Simulation summary

crystal  symmetry  functional  unit-cell volume (8 atoms) [Å³]
BaAgSi6  P4/mmm  r²SCAN  157.5